Computed values

At the r2SCAN+rVV10 level, IrLa2I (R-3m, No. 166) shows a conventional cell volume (hexagonal axes) of 378.1 Å³ and a number of formula units Z of 3. At the BLYP level, Cs$_2$CdS$_2$O$_6$ (R$\bar{3}$m) shows a conventional cell volume (hexagonal axes) of 621.4 Å³, a number of formula units Z of 3 and a volume per atom of 18.83 Å³. At the r2SCAN level, Mn$_5$Si$_2$B (I4/mcm) shows a conventional cell volume of 367.7 Å³ and a number of formula units Z of 4. At the r2SCAN level, GeS$_2$ (I4$_1$/amd) shows a conventional cell volume of 252.7 Å³ and a number of atoms in the cell of 12. According to PET-OMAD-S (machine-learned potential), LuAlO$_3$ (P2$_1$/m) has a conventional cell volume of 130.6 Å³ and a number of atoms in the cell of 10. At the PET-OMat-S (machine-learned potential) level, tetragonal PtS shows a conventional cell volume of 76.06 Å³, a number of atoms in the cell of 4 and a volume per atom of 19.01 Å³. At the PBEsol level, CoPd$_3$Se$_6$ (R$\bar{3}$) shows a conventional cell volume (hexagonal axes, 30 atoms) of 561.9 Å³ and a volume per atom of 18.73 Å³. At the r2SCAN level, Nd$_5$Tl$_3$ (I4/mcm) shows a conventional cell volume (Z = 4) of 996.5 Å³ and a volume per atom of 31.14 Å³. At the LDA level, Co$_2$Ir$_4$GaAl (P4/mmm) shows a conventional cell volume of 102.3 Å³ and a number of formula units Z of 1. At the r2SCAN+rVV10 level, NbNSe (Pmmn) shows a conventional cell volume (Z = 2) of 111.5 Å³. At the PBE level, ordered In$_{0.5}$Ga$_{0.5}$Se (P2/m) shows a conventional cell volume of 287.7 Å³, a number of atoms in the cell of 12 and a volume per atom of 23.97 Å³. According to N12, NaCaBN$_2$ (I$\bar{4}$m2) has a conventional cell volume (Z = 2) of 173.0 Å³.